According to DFT-r2SCAN, Ca2PI [R3m] has a volume of the conventional unit cell (hexagonal axes, Z = 3) of 363.8 Å³.
According to DFT-r2SCAN, PbTh2O4F2 [Pmmn, #59] has a unit cell volume (Z = 2) of 278.3 Å³.
At the DFT-r2SCAN level, Y2Nb2C3 [C2/m, #12] shows a volume of the conventional unit cell (Z = 2) of 219.8 Å³.
At the r2SCAN+rVV10 level, Tl2Tb2HfSe6 [C2/m, #12] shows a unit-cell volume of 648.1 Å³ and a number of atoms in the cell of 22.
At the DFT-r2SCAN level, TaAgAl [P21/m, #11] shows a unit cell volume of 100.4 Å³ and a number of formula units Z of 2.
At the DFT-r2SCAN level, HfWBe4C4 [P63/mmc, #194] shows a cell volume of 171.6 Å³ and a number of formula units Z of 2.
At the DFT-HSE06 level, LaSc5O9 [Cm] shows a cell volume V of 359.0 Å³ and a number of atoms in the cell of 30.
According to PBEsol+U, NaCuTiF6 [P312, #149] has a cell volume V of 110.9 Å³ and a number of atoms in the cell of 9.
According to SevenNet-0 (machine-learned potential), Ti3Ni2AgAl15 [Cm] has a unit cell volume of 658.8 Å³, a number of atoms in the cell of 42 and a volume per atom of 15.69 Å³.
At the SevenNet-0 (machine-learned potential) level, cotunnite hafnium(IV) oxide [Pnma, #62] shows a conventional cell volume of 121.5 Å³ and a number of atoms in the cell of 12.
According to revPBE+D3, AlB2-type NbB2 [P6/mmm] has a cell volume V of 26.67 Å³ and a number of atoms in the cell of 3.
According to DFT-PBEsol, Ag3TaSe4 [P-43m] has a volume of the conventional unit cell of 227.8 Å³ and a number of formula units Z of 1.
At the r2SCAN+rVV10 level, SrSe3 [P-421m, #113] shows a volume of the unit cell (8 atoms) of 205.0 Å³.
At the DFT-PBEsol level, CdZn3Te4 [P-4m2, #115] shows a volume of the unit cell of 235.1 Å³, a number of formula units Z of 1 and a volume per atom of 29.38 Å³.
According to DFT-PBE, AlB2-type ScB2 [P6/mmm] has a cell volume (Z = 1) of 30.07 Å³ and a volume per atom of 10.02 Å³.
At the DFT-r2SCAN level, Sc6RuIn2 [P-62m, #189] shows a volume of the unit cell (9 atoms) of 203.3 Å³.